Computed values

At the r2SCAN+rVV10 level, Tl3Bi3VS8 (thallium bismuth vanadium sulfide) [R-3m] shows an E_hull of 58 meV atom⁻¹, a cohesive energy of 3.51 eV/atom, a D(E_F) of 0.20 per eV per atom, an unrenormalised electronic heat capacity coefficient of 7.0 mJ/(mol K²), a mass density of 6.46 g/cc and a formation enthalpy with spin-orbit coupling of -0.462 eV/atom.
At the r2SCAN meta-GGA level, ScPdAs [P-62m] shows an E_hull of 12 meV atom⁻¹, a cohesive energy of 4.87 eV/atom, a D(E_F) of 0.13 per eV per atom, an unrenormalised electronic heat capacity coefficient of 0.96 mJ/(mol K²) and a mass density of 7.30 g/cc.
According to r2SCAN+rVV10, NbMo2Te2Se4 [P3m1] has an E_hull of 81 meV atom⁻¹, a cohesive energy of 4.45 eV/atom, a D(E_F) of 0.20 per eV per atom, an unrenormalised electronic heat capacity coefficient of 4.23 mJ/(mol K²), a mass density of 6.79 g/cc and a formation enthalpy with spin-orbit coupling of -0.608 eV/atom.
At the r2SCAN+U+rVV10 level, TlMn3Br8 (thallium manganese bromide) [R-3m] shows an E_hull of 52 meV atom⁻¹, a D(E_F) of 0.26 per eV per atom, an unrenormalised electronic heat capacity coefficient of 7.3 mJ/(mol K²), a mass density of 4.89 g/cc and a formation enthalpy with spin-orbit coupling of -1.060 eV/atom.
At the r2SCAN meta-GGA level, Mg2MnAl3S8 [R-3m] shows an E_hull of 31 meV atom⁻¹, a cohesive energy of 4.24 eV/atom, a D(E_F) of 0.14 per eV per atom, an unrenormalised electronic heat capacity coefficient of 4.6 mJ/(mol K²) and a mass density of 2.76 g/cc.
According to r2SCAN meta-GGA, Y5PtCu2 intermetallic [I4/mcm] has an E_hull of 41 meV atom⁻¹, a cohesive energy of 4.72 eV/atom, a D(E_F) of 0.95 per eV per atom, an unrenormalised electronic heat capacity coefficient of 17.92 mJ/(mol K²), a mass density of 6.63 g/cc and a formation enthalpy with spin-orbit coupling of -0.457 eV/atom.
According to r2SCAN meta-GGA, La6Pt2C (lanthanum platinum carbide) [P21/c] has an E_hull of 24 meV atom⁻¹, a cohesive energy of 5.40 eV/atom, a D(E_F) of 0.97 per eV per atom, an unrenormalised electronic heat capacity coefficient of 20.43 mJ/(mol K²), a mass density of 7.85 g/cc and a formation enthalpy with spin-orbit coupling of -0.660 eV/atom.
At the r2SCAN meta-GGA level, Cu5Zn4 intermetallic [I4/mmm] shows an E_hull of 22 meV atom⁻¹, a cohesive energy of 2.90 eV/atom, a D(E_F) of 0.27 per eV per atom, an unrenormalised electronic heat capacity coefficient of 5.67 mJ/(mol K²) and a mass density of 8.63 g/cc.
According to r2SCAN meta-GGA, ZrRu3Ga2 [P-3m1] has an E_hull of 0.0 meV atom⁻¹, a cohesive energy of 5.59 eV/atom, a D(E_F) of 0.59 per eV per atom, an unrenormalised electronic heat capacity coefficient of 8.40 mJ/(mol K²) and a mass density of 10.05 g/cc.
At the r2SCAN meta-GGA level, Sc2MnGa3 intermetallic [Fmmm] shows an E_hull of 6 meV atom⁻¹, a cohesive energy of 3.86 eV/atom, a D(E_F) of 0.46 per eV per atom, an unrenormalised electronic heat capacity coefficient of 6.48 mJ/(mol K²) and a mass density of 5.59 g/cc.
At the r2SCAN meta-GGA level, V3Cr3Sn2 intermetallic [R32] shows an E_hull of 98 meV atom⁻¹, a cohesive energy of 3.87 eV/atom, a D(E_F) of 0.34 per eV per atom, an unrenormalised electronic heat capacity coefficient of 6.48 mJ/(mol K²), a mass density of 6.95 g/cc and a formation enthalpy with spin-orbit coupling of 0.002 eV/atom.
At the r2SCAN meta-GGA level, GaRh5S8 (gallium rhodium sulfide) [F-43m] shows an E_hull of 51 meV atom⁻¹, a cohesive energy of 4.44 eV/atom, a D(E_F) of 0.48 per eV per atom, an unrenormalised electronic heat capacity coefficient of 16.0 mJ/(mol K²) and a mass density of 5.74 g/cc.
According to r2SCAN meta-GGA, Y2NiIrAl [Imm2] has an E_hull of 3 meV atom⁻¹, a cohesive energy of 5.49 eV/atom, a D(E_F) of 0.74 per eV per atom, an unrenormalised electronic heat capacity coefficient of 8.65 mJ/(mol K²), a mass density of 7.78 g/cc and a formation enthalpy with spin-orbit coupling of -0.760 eV/atom.
At the r2SCAN meta-GGA level, Y7Ru2Te2 (yttrium ruthenium telluride) [Imm2] shows an E_hull of 2 meV atom⁻¹, a cohesive energy of 4.96 eV/atom, a D(E_F) of 0.52 per eV per atom, an unrenormalised electronic heat capacity coefficient of 13.5 mJ/(mol K²), a mass density of 6.04 g/cc and a formation enthalpy with spin-orbit coupling of -0.779 eV/atom.
At the r2SCAN+rVV10 level, K3Pb2NpTe6 (potassium lead neptunium telluride) [C2/m] shows an E_hull of 35 meV atom⁻¹, a cohesive energy of 3.36 eV/atom, a D(E_F) of 0.39 per eV per atom, an unrenormalised electronic heat capacity coefficient of 11.2 mJ/(mol K²), a mass density of 5.79 g/cc and a formation enthalpy with spin-orbit coupling of -0.915 eV/atom.
According to r2SCAN meta-GGA, Ni4CBi2 [I4/mmm] has an E_hull of 135 meV atom⁻¹, a cohesive energy of 4.26 eV/atom, a D(E_F) of 0.47 per eV per atom, an unrenormalised electronic heat capacity coefficient of 7.70 mJ/(mol K²), a mass density of 10.57 g/cc and a formation enthalpy with spin-orbit coupling of 0.176 eV/atom.
According to r2SCAN meta-GGA, Ni2IrZn8 intermetallic [Cmmm] has an E_hull of 70 meV atom⁻¹, a cohesive energy of 2.73 eV/atom, a D(E_F) of 0.39 per eV per atom, an unrenormalised electronic heat capacity coefficient of 10.2 mJ/(mol K²), a mass density of 9.20 g/cc and a formation enthalpy with spin-orbit coupling of -0.162 eV/atom.
According to r2SCAN meta-GGA, YAgAl intermetallic [Imm2] has an E_hull of 0.0 meV atom⁻¹, a cohesive energy of 4.00 eV/atom, a D(E_F) of 0.46 per eV per atom, an unrenormalised electronic heat capacity coefficient of 3.27 mJ/(mol K²) and a mass density of 5.76 g/cc.
At the r2SCAN meta-GGA level, SrIn2GeSi [P3m1] shows an E_hull of 62 meV atom⁻¹, a cohesive energy of 3.36 eV/atom, a D(E_F) of 0.08 per eV per atom, an unrenormalised electronic heat capacity coefficient of 0.95 mJ/(mol K²) and a mass density of 5.26 g/cc.
At the r2SCAN meta-GGA level, Sc2In intermetallic [P-62m] shows an E_hull of 58 meV atom⁻¹, a cohesive energy of 3.90 eV/atom, a D(E_F) of 0.67 per eV per atom, an unrenormalised electronic heat capacity coefficient of 4.74 mJ/(mol K²) and a mass density of 4.79 g/cc.
At the r2SCAN+U level, BiFeTaO6 (bismuth iron tantalum oxide) [P42nm] shows an E_hull of 107 meV atom⁻¹, a D(E_F) of 0.06 per eV per atom, an unrenormalised electronic heat capacity coefficient of 1.35 mJ/(mol K²), a mass density of 8.06 g/cc and a formation enthalpy with spin-orbit coupling of -1.992 eV/atom.
According to r2SCAN meta-GGA, WSi (tungsten silicide) [P4/nmm] has an E_hull of 6 meV atom⁻¹, a cohesive energy of 6.55 eV/atom, a D(E_F) of 0.19 per eV per atom, an unrenormalised electronic heat capacity coefficient of 0.90 mJ/(mol K²), a mass density of 12.58 g/cc and a formation enthalpy with spin-orbit coupling of -0.213 eV/atom.
At the r2SCAN+rVV10 level, Ag3RuBr6Cl2 [C2/m] shows an E_hull of 32 meV atom⁻¹, a cohesive energy of 2.75 eV/atom, a D(E_F) of 0.39 per eV per atom, an unrenormalised electronic heat capacity coefficient of 11.0 mJ/(mol K²) and a mass density of 5.23 g/cc.
According to r2SCAN meta-GGA, SrFe12B6 [R-3m] has an E_hull of 119 meV atom⁻¹, a cohesive energy of 5.11 eV/atom, a D(E_F) of 0.51 per eV per atom, an unrenormalised electronic heat capacity coefficient of 22.6 mJ/(mol K²) and a mass density of 6.67 g/cc.
At the r2SCAN meta-GGA level, ordered TiIn0.5Al0.5 [P4/mmm] shows an E_hull of 0.0 meV atom⁻¹, a cohesive energy of 4.19 eV/atom, a D(E_F) of 0.72 per eV per atom, an unrenormalised electronic heat capacity coefficient of 3.38 mJ/(mol K²) and a mass density of 5.64 g/cc.
At the r2SCAN meta-GGA level, VNi8 [I4/mmm] shows an E_hull of 8 meV atom⁻¹, a cohesive energy of 4.75 eV/atom, a D(E_F) of 0.99 per eV per atom, an unrenormalised electronic heat capacity coefficient of 20.97 mJ/(mol K²) and a mass density of 9.03 g/cc.
At the r2SCAN meta-GGA level, SrPtZn2 intermetallic [R3m] shows an E_hull of 16 meV atom⁻¹, a cohesive energy of 3.22 eV/atom, a D(E_F) of 0.47 per eV per atom, an unrenormalised electronic heat capacity coefficient of 4.44 mJ/(mol K²), a mass density of 7.64 g/cc and a formation enthalpy with spin-orbit coupling of -0.599 eV/atom.
At the r2SCAN meta-GGA level, Y4Pd3Pt intermetallic [Pmm2] shows an E_hull of 2 meV atom⁻¹, a cohesive energy of 5.34 eV/atom, a D(E_F) of 0.66 per eV per atom, an unrenormalised electronic heat capacity coefficient of 12.40 mJ/(mol K²), a mass density of 8.11 g/cc and a formation enthalpy with spin-orbit coupling of -1.023 eV/atom.
According to r2SCAN meta-GGA, CaRh2In2 intermetallic [P4/mbm] has an E_hull of 12 meV atom⁻¹, a cohesive energy of 4.13 eV/atom, a D(E_F) of 0.31 per eV per atom, an unrenormalised electronic heat capacity coefficient of 3.70 mJ/(mol K²) and a mass density of 8.31 g/cc.
According to r2SCAN meta-GGA, MgZr3Tc2 intermetallic [P4/mmm] has an E_hull of 0.0 meV atom⁻¹, a cohesive energy of 5.51 eV/atom, a D(E_F) of 0.64 per eV per atom, an unrenormalised electronic heat capacity coefficient of 9.00 mJ/(mol K²) and a mass density of 7.02 g/cc.
According to r2SCAN meta-GGA, MgAg6Au5 intermetallic [C2/m] has an E_hull of 36 meV atom⁻¹, a cohesive energy of 3.14 eV/atom, a D(E_F) of 0.28 per eV per atom, an unrenormalised electronic heat capacity coefficient of 7.9 mJ/(mol K²), a mass density of 13.21 g/cc and a formation enthalpy with spin-orbit coupling of -0.141 eV/atom.
At the r2SCAN+rVV10 level, Sn2AsSe4 [Cc] shows an E_hull of 129 meV atom⁻¹, a cohesive energy of 3.22 eV/atom, a D(E_F) of 0.12 per eV per atom, an unrenormalised electronic heat capacity coefficient of 2.03 mJ/(mol K²), a mass density of 5.48 g/cc and a formation enthalpy with spin-orbit coupling of -0.245 eV/atom.